| Formula | Space group | Case | Method | r2SCAN electron-phonon resistivity at 300 K, SOC-corrected where applicable [μΩ-cm] | Conduction-electron mean free path at 300 K calculated with r2SCAN plus any correction for spin-orbit interaction [nm] |
|---|---|---|---|---|---|
| orthorhombic Ti₄AlSiN₂ | No. 59 | spin-orbit: if heavy | phonons alone in r2SCAN, at 300 K | 17.33 | 8.8 |
| rhombohedral CaLaC | No. 160 | spin-orbit: if heavy | phonons alone in r2SCAN, at 300 K | 24.56 | 14.9 |